DFT results

Compound & Symmetry & Method & Computed E_gap [eV] \\
\hline
Ba2InO3Cl & P4/nmm & hybrid DFT (HSE06) & 3.40 \\